Calculated properties

B5AlN4P2 (R3, no. 146) by PET-OMAD-S (machine-learned potential) → cell volume (hexagonal axes, Z = 3) 320.1 Å³
BaSrCa2O4 (Cmmm, no. 65) by SCAN+rVV10 → volume of the conventional unit cell 266.0 Å³, number of formula units Z 2
Mg5STe4 (Imm2) by r²SCAN → cell volume V 622.5 Å³, number of formula units Z 2, volume per atom 31.13 Å³
KAlMo2O8 (P-3m1) by GGA-PBEsol → unit-cell volume (Z = 1) 189.0 Å³
IrRh2Si2 (C2/m, no. 12) by r²SCAN → cell volume 139.1 Å³, number of atoms in the cell 10, volume per atom 13.91 Å³
Mg5ZnO6 (Cm, no. 8) by SevenNet-0 (machine-learned potential) → unit cell volume 274.2 Å³, number of formula units Z 2
Ni3Sb2S2 (C2/m) by r²SCAN → unit-cell volume 485.8 Å³, number of atoms in the cell 28, volume per atom 17.35 Å³
MnFe3Sn4 (R3, no. 146) by PET-OMat-S (machine-learned potential) → volume of the unit cell (hexagonal axes) 402.3 Å³, number of formula units Z 3
WMo3 (P4/mmm, no. 123) by r²SCAN → cell volume V 62.79 Å³, number of atoms in the cell 4
Ge4O3F9 (R3, no. 146) by r2SCAN+rVV10 → unit cell volume (hexagonal axes) 589.9 Å³, number of atoms in the cell 48, volume per atom 12.29 Å³
HfZrMoCu (F-43m, no. 216) by GGA-PBEsol → conventional cell volume 275.6 Å³, number of atoms in the cell 16, volume per atom 17.22 Å³
TiPdGe (Pnma, no. 62) by r²SCAN → conventional cell volume 186.0 Å³, number of formula units Z 4, volume per atom 15.50 Å³
chalcopyrite ZnGeP2 (I-42d) by optB88-vdW → volume of the unit cell 327.4 Å³, number of formula units Z 4
FeCo2Ni4Au (Pmm2, no. 25) by GGA-PBEsol → unit cell volume 90.63 Å³, number of atoms in the cell 8
V3Mn6AlGa2 (Immm, no. 71) by r²SCAN (remark: doubtful) → volume of the unit cell (24 atoms) 332.8 Å³, volume per atom 13.87 Å³
CaCu6In6 (Immm, no. 71) by r²SCAN → unit cell volume 456.0 Å³, number of atoms in the cell 26
RaBaCo2O6 (Pmc21, no. 26) by r²SCAN → unit cell volume 313.8 Å³, number of formula units Z 2
Zn4STe3 (P-43m, no. 215) by DFT-LDA → unit cell volume 195.7 Å³, number of formula units Z 1, volume per atom 24.47 Å³
Os4Au5 (I4/mmm, no. 139) by GGA-PBEsol → cell volume (18 atoms) 282.0 Å³
La3LuSe6 (Pnnm, no. 58) by PBE0 → unit cell volume (40 atoms) 1092 Å³
MoGe (P213, no. 198) by r2SCAN-L → unit cell volume 124.1 Å³, number of atoms in the cell 8
ZrCuGe2 (P4/nmm, no. 129) by r²SCAN → conventional cell volume 131.9 Å³, number of formula units Z 2, volume per atom 16.49 Å³
rutile-type zirconium oxide by WC → cell volume V (6 atoms) 76.58 Å³
Cd4Se3Te (R3m, no. 160) by r²SCAN → unit cell volume (hexagonal axes, 24 atoms) 728.9 Å³
ScZrCoNi (F-43m, no. 216) by GGA-PBE → cell volume V (16 atoms) 255.5 Å³
Ta3HfO8 (Pmmm) by r²SCAN → conventional cell volume 143.7 Å³, number of atoms in the cell 12
YZn2AlGa (F222, no. 22) by HSE12 → cell volume (Z = 4) 365.9 Å³, volume per atom 18.29 Å³
Hg3TeS2 (Cc, no. 9) by HSE → unit cell volume 691.2 Å³, number of atoms in the cell 24, volume per atom 28.80 Å³
Cu2Ga2SeSTe2 (C2, no. 5) by r2SCAN+D3(BJ)-ATM → cell volume 372.9 Å³, number of atoms in the cell 16
MgSbTe (Cm, no. 8) by r2SCAN+rVV10 → cell volume V 5058 Å³, number of formula units Z 52
Hg3S2Se (I-4m2, no. 119) by SevenNet-0 (machine-learned potential) → unit-cell volume (12 atoms) 339.8 Å³
SrPbZrTiO6 (P4mm, no. 99) by MACE-MPA-0 (machine-learned potential) → volume of the conventional unit cell (Z = 1) 138.7 Å³, volume per atom 13.87 Å³